First-principles data

[r²SCAN] AlMo₂W (space group Ama2, No. 40): formation energy = -0.20 eV per atom
[r2SCAN+rVV10] ThHBr₂ (space group R3m, No. 160): formation energy = -1.39 eV per atom
[HSE06] cooperite (PtS): formation energy = -0.63 eV per atom [measured: formation enthalpy -81.671 kJ/mol (298 K)]
[r2SCAN+D4] delta-VN: formation energy = -1.30 eV per atom [measured: formation enthalpy -217.2 kJ/mol (298 K)]
[r²SCAN] Sc₅AgS₈ (space group C2/m, No. 12): formation energy = -1.93 eV per atom
[r²SCAN] AlMo₃Zr₂ (space group P6₃/mmc, No. 194): formation energy = -0.27 eV per atom
[r²SCAN] Pd₄SrO₈ (space group R3̄m, No. 166): formation energy = -0.88 eV per atom
[r2SCAN+rVV10] Zn₂HgMgTe₄ (space group I4̄2m, No. 121): formation energy = -0.55 eV per atom